Computed values

PBEsol predicts that Li4Mn4PAs3 [Amm2, No. 38] has a cell volume of 336.9 Å³ and a number of atoms in the cell of 24.